With PET-OMat-S (machine-learned potential), we obtain for Sn2GeSi (space group R-3m) a unit cell volume (hexagonal axes) of 695.4 Å³ and a number of formula units Z of 6.
With r2SCAN+rVV10, we obtain for NaMgAl13Te20 (space group P1) a conventional cell volume of 1122 Å³, a number of atoms in the cell of 35 and a volume per atom of 32.06 Å³.
Calculations on ordered In0.5Ga0.5AlS3 (space group R3) with PET-OMat-S (machine-learned potential) yield a cell volume (hexagonal axes, 30 atoms) of 570.9 Å³.
With PBEsol, we obtain for ZrTiO$_4$ (space group Pmma) a unit cell volume (12 atoms) of 152.6 Å³.
Calculations on In$_2$WN$_4$ (space group R$\bar{3}$) with HSE06 yield a unit cell volume (hexagonal axes) of 2095 Å³, a number of atoms in the cell of 126 and a volume per atom of 16.63 Å³.
Calculations on Ge$_3$Si$_5$ (space group P$\bar{4}$m2) with rev-vdW-DF2 yield a conventional cell volume (8 atoms) of 172.0 Å³.
Calculations on ZrPdAuIn (space group F-43m) with HSEsol yield a volume of the unit cell of 288.9 Å³, a number of formula units Z of 4 and a volume per atom of 18.05 Å³.
Calculations on BaLi$_4$As$_2$ (space group R$\bar{3}$m) with r2SCAN yield a unit-cell volume (hexagonal axes) of 431.9 Å³ and a number of atoms in the cell of 21.
With PBEsol, we obtain for IrFeBi2O8 (space group Cmmm) (remark: doubtful) a unit cell volume of 305.0 Å³ and a number of formula units Z of 2.
With HSE06, we obtain for orthorhombic Sb2Se3 (space group Pnma) a volume of the unit cell (20 atoms) of 589.4 Å³.
With r2SCAN, we obtain for NaInSn2 (space group P212121) a unit-cell volume of 480.0 Å³ and a number of atoms in the cell of 16.
With r2SCAN+rVV10, we obtain for CsPBr$_3$ (space group P$\bar{1}$) a conventional cell volume (10 atoms) of 349.3 Å³.